Simulation summary

crystal & space group & system & functional & remark & result \\
\hline
ordered MgTiIrIn$_{0.5}$Al$_{0.5}$ & P$\bar{4}$m2 & - & DFT (PBEsol) & - & hole effective mass (harmonic mean over directions) 0.681 m_e; median optical excitation energy 2.366 eV \\
BaAgAlF$_6$ & P312 & at 3 GPa & DFT (r2SCAN) & doubtful & hole effective mass (harmonic mean over directions) 8.045 m_e \\
ordered ZnGa$_{1.5}$Al$_{0.5}$O$_4$ & R$\bar{3}$m & - & DFT (r2SCAN) & doubtful & hole effective mass (harmonic mean over directions) 1.851 m_e \\
CdSiN$_2$ & I$\bar{4}$2d & +2.4% biaxial strain in the (001) plane & DFT (r2SCAN) & - & hole effective mass (harmonic mean over directions) 1.313 m_e; E$_{strain}$ 8.557 meV atom⁻¹; mean in-plane stress (negative in compression) 4.819 GPa \\
Mg$_6$Se$_4$TeS & Cm & - & DFT (LDA) & - & hole effective mass (harmonic mean over directions) 0.500 m_e \\
Mg$_2$Sc$_2$N$_2$SO & I4/mmm & - & hybrid DFT (HSE06) & - & hole effective mass (harmonic mean over directions) 0.377 m_e; arithmetic mean of the Voigt and Reuss shear moduli 111.5 GPa; E$_{Hill}$ 270.1 GPa; highest zone-center phonon frequency of the computed cell 572.3 1/cm; Poisson's ratio ν$_H$ in the Hill approximation 0.211; speed of sound (longitudinal, polycrystalline) 9.164 km/s \\
Li$_2$Ga$_2$SiS$_6$ & Cc & - & r2SCAN+D3(BJ)-ATM & - & hole effective mass (harmonic mean over directions) 0.916 m_e \\
Mg2SiGeO6 & Amm2 & 2 + 2 superlattice & DFT (LDA) & doubtful & hole effective mass (harmonic mean over directions) 2.121 m_e \\
RbCdLaF$_6$ & P312 & - & r2SCAN+D3(BJ)-ATM & doubtful & hole effective mass (harmonic mean over directions) 6.550 m_e \\
Ba$_3$ZrTi$_2$O$_9$ & Amm2 & -0.5% biaxial strain in the (001) plane & LAK & doubtful & hole effective mass (harmonic mean over directions) 1.442 m_e \\
PbBiSe$_2$F & P4/nmm & on the lattice of BaBiSe2F & DFT (r2SCAN) & doubtful & hole effective mass (harmonic mean over directions) 0.258 m_e \\
Mo2O2ICl7 & P1 & +0.75% biaxial strain in the (100) plane & rev-vdW-DF2 & doubtful & hole effective mass (harmonic mean over directions) 2.449 m_e \\
CaMg$_2$Sb$_2$ & P$\bar{3}$m1 & - & DFT (PBEsol) & - & hole effective mass (harmonic mean over directions) 0.207 m_e \\
Ca3OTe2 & P-3m1 & - & DFT (LDA) & - & hole effective mass (harmonic mean over directions) 0.332 m_e \\
Sb2Ga3As5 & Imm2 & - & SG4 & - & hole effective mass (harmonic mean over directions) 0.257 m_e \\
Rb2Na2TiSe4 & C222 & - & DFT (LDA) & - & hole effective mass (harmonic mean over directions) 1.014 m_e \\